Computed values

When scandium niobate (ScNbO4) [P2_12_12] is calculated with DFT (r2SCAN), the net moment is 0.00 μB/atom.

We ran r2SCAN shifted to the HSE06 gap on Cs2F5OTlZr [I4mm] and found that its onset of direct absorption at 1 per μm is 5.62 eV, its calculated onset above band gap is 0.27 eV, its onset of direct absorption at 10 per μm is 5.82 eV, its direct absorption at 589 nm is 0.00 per μm and its efficiency of an ideal solar cell 0.5 μm thick by direct absorption is 0.0 %.

When AgCu2F8Sn [C2/m] is calculated with DFT (r2SCAN), the states at Fermi level with spin-orbit coupling is 0.51 per eV per atom.

When the point defect H_i in BaS4SnZn [Fdd2] (under the most favorable growth conditions for the defect) is calculated with r2SCAN+rVV10 with HSE06 band edges, the formation energy with Fermi level at valence band top (charge +1) is -0.50 eV, the formation energy with Fermi level at valence band top (charge 0) is 2.06 eV and the formation energy with Fermi level at valence band top (charge -1) is 3.77 eV.